Calculated properties

PdGeTe (F-43m) / PBEsol / volume of the conventional unit cell (12 atoms) 257.1 Å³
ScAuPb$_5$ (P4/mmm) / HSE06 / volume of the conventional unit cell (7 atoms) 197.2 Å³